When tetragonal Fe4Ni5 in #139 is calculated with PBEsol, the ρph(300 K) along the most conductive axis is 2.68 μΩ-cm, the average phonon-limited current spin polarization is 84 %, the magnitude of the mean phonon-limited current spin polarization is 84 % and the maximum current spin polarization in any direction (electron–phonon scattering only) is 93 %.